Formula & System & Method & (2+/0) defect level above the top of the valence band [eV] & (2+/0) defect level below the bottom of the conduction band [eV] \\
\hline
2H-SnS2 & O-for-S substitution & HSE06 & 0.18 & 2.22 \\